Computed values

Ti2Ta4Nb5 (P-1) | r2SCAN | reflectivity at 450 nm 50 % | reflectivity at 550 nm 47 % | reflectivity at 633 nm 55 % | reflectivity at 650 nm 59 %
orthorhombic Y₃HfN₄ (Cmmm) | r2SCAN | single-crystal elastic constant C11 384 GPa | single-crystal elastic constant C12 95.9 GPa | single-crystal elastic constant C13 108 GPa | single-crystal elastic constant C22 409 GPa | single-crystal elastic constant C23 91.3 GPa | single-crystal elastic constant C33 384 GPa
trigonal Ti₃Se₂S₄ (P3m1) | r²SCAN+rVV10 | shear modulus 27.7 GPa | elastic modulus (E) 67.5 GPa | negative ratio of transverse to axial strain 0.22 | D_calc 3.92 g cm⁻³ | B 32.8 GPa | universal elastic anisotropy index 3.3
GeAsSe (Pnna), I on Se's site, in the growth that favours it most | r²SCAN+rVV10 with HSE06 band edges (remark: further charges may be stable) | formation energy (charge +1, Fermi level at VBM) 0.45 eV | formation energy (charge 0, Fermi level at VBM) 2.06 eV | formation energy (charge -1, Fermi level at VBM) 3.53 eV